DFT results

AlB2-type TaB2; vdW-DF-C09; unit cell volume 27.34 Å³; number of formula units Z 1
Ga2S2Te in I41md; PET-MAD-S 1.6 (machine-learned potential); unit cell volume 517.4 Å³; number of atoms in the cell 20
RbGaC9Te2 in Pmna, orthorhombic; r2SCAN+rVV10; unit cell volume 1008 Å³; number of formula units Z 4
CaRhIn2 in Cmcm, orthorhombic; r2SCAN meta-GGA; unit cell volume 355.4 Å³; number of formula units Z 4
SnSiO4 in Cmmm; PBEsol+U; unit cell volume 119.2 Å³; number of formula units Z 2; volume per atom 9.936 Å³
K3NaMo2O8 in P-3m1; MACE-MPA-0 (machine-learned potential); unit cell volume 258.8 Å³; number of formula units Z 1
SnSeS in P2_1/c, monoclinic; r2SCAN+rVV10; unit cell volume (Z = 4) 348.6 Å³; volume per atom 29.05 Å³
L12 Fe3Ga; revTPSS; unit cell volume (Z = 1) 46.77 Å³